DFT results

Within r2SCAN+U, rhombohedral Sr4NiO6 in R-3c is found to have a bulk modulus of 102 GPa.

Within r2SCAN+rVV10, tetragonal Ga2GeS in I-42d is found to have a bulk modulus of 67 GPa.

Y3GeSe2 in Immm was studied in DFT (r2SCAN), where its bulk modulus equals 76 GPa.

trigonal Zr2Nb3Fe7 in P-3m1 was studied in DFT-PBEsol, where its bulk modulus equals 187 GPa.

InAl4As5 in Imm2 was studied in r2SCAN+rVV10, where its bulk modulus equals 74 GPa.

Within r2SCAN+D3, A15 trimolybdenum silicide in Pm-3n is found to have a bulk modulus of 274 GPa.

orthorhombic BaCu2S2 was studied in DFT (r2SCAN), where its bulk modulus equals 73 GPa.

HfTiNbPb in P4mm was studied in PET-MAD-S 1.6 (machine-learned potential), where its bulk modulus equals 106 GPa.

Mg2FePd9 in P4/mmm was studied in DFT (r2SCAN), where its bulk modulus equals 154 GPa.

Within DFT (r2SCAN), monoclinic RbBiO2 in C2/c is found to have a bulk modulus of 28 GPa.

Within PET-OMat-S (machine-learned potential), trigonal W3VC2Si2 in P3m1 is found to have a bulk modulus of 229 GPa.

rhombohedral TiInCl6 in R-3 was studied in DFT (r2SCAN), where its bulk modulus equals 29 GPa.

Within DFT (r2SCAN), Zr2N2Se in P-3m1 is found to have a bulk modulus of 159 GPa.

Within r2SCAN+rVV10, triclinic AuN2Te in P-1 is found to have a bulk modulus of 11 GPa.

triclinic NaMg2(SO3)2(OH)·H2O in P-1 was studied in r2SCAN+rVV10, where its bulk modulus equals 51 GPa.

Within DFT (r2SCAN), orthorhombic Y2TaRu3 in Cmmm is found to have a bulk modulus of 157 GPa.